First-principles data

Within SevenNet-l3i5 (machine-learned potential), Co₃Cu (Pmmn) is found to have a unit cell volume (Z = 2) of 88.69 Å³. Within PBEsol, TaMo2B6 (R-3m) is found to have a unit cell volume (hexagonal axes, Z = 3) of 237.0 Å³ and a volume per atom of 8.779 Å³. Fe₂OCl₄ (C2/m) was studied in r²SCAN, where its unit cell volume equals 378.1 Å³, its number of atoms in the cell equals 14 and its volume per atom equals 27.01 Å³. Within PBE, KCuInS₃ (Imm2) is found to have a unit cell volume of 266.5 Å³ and a number of atoms in the cell of 12. Within PBE, CsTlF3 (Fm-3m) is found to have a unit cell volume (40 atoms) of 922.6 Å³. CsRb₂MgI₅ (Immm) was studied in LDA, where its unit cell volume (Z = 2) equals 775.0 Å³. Within HSE06, SiTeS (P2₁/c) is found to have a unit cell volume (Z = 4) of 408.5 Å³. Mg3W5Ag2 (Imma) was studied in r²SCAN, where its unit cell volume equals 1348 Å³ and its number of atoms in the cell equals 80.